DFT results

| crystal | space group | theory | result |
|---|---|---|---|
| Au2ZrSn | I4/mmm, #139 | r2SCAN meta-GGA | principal component of the electric field gradient at the zirconium site 1.27 ×10²¹ V/m²; zirconium electric field gradient (EFG) asymmetry parameter 0.00; size of the Zr NMR quadrupolar coupling CQ 5.38 MHz; position of the highest-frequency peak in the zirconium NQR spectrum 1.62 MHz; principal component of the electric field gradient at the tin site 28.8 ×10²¹ V/m²; tin electric field gradient (EFG) asymmetry parameter 0.00 |
| Zr2Co2Si | C2/c, #15 | r2SCAN meta-GGA | principal component of the electric field gradient at the zirconium site 5.51 ×10²¹ V/m²; zirconium electric field gradient (EFG) asymmetry parameter 0.69; size of the Zr NMR quadrupolar coupling CQ 23.5 MHz; position of the highest-frequency peak in the zirconium NQR spectrum 6.54 MHz; principal component of the electric field gradient at the cobalt site 2.60 ×10²¹ V/m²; cobalt electric field gradient (EFG) asymmetry parameter 0.32 |
| CsIn5Te8 | C2/m, #12 | r2SCAN+rVV10 | principal component of the electric field gradient at the cesium site -5.49 ×10²¹ V/m²; cesium electric field gradient (EFG) asymmetry parameter 0.46; size of the Cs NMR quadrupolar coupling CQ 0.455 MHz; position of the highest-frequency peak in the cesium NQR spectrum 0.095 MHz |